Calculated properties

When SnBaS3 in #62 is calculated with r2SCAN+rVV10, the isochoric molar heat capacity at 50 K is 35.0 J/(mol K), the isochoric molar heat capacity at 100 K is 74.0 J/(mol K), the isochoric molar heat capacity at 200 K is 106.5 J/(mol K), the isochoric molar heat capacity at 298 K is 116.0 J/(mol K), the isochoric molar heat capacity at 600 K is 122.5 J/(mol K) and the isochoric molar heat capacity at 1000 K is 124.0 J/(mol K).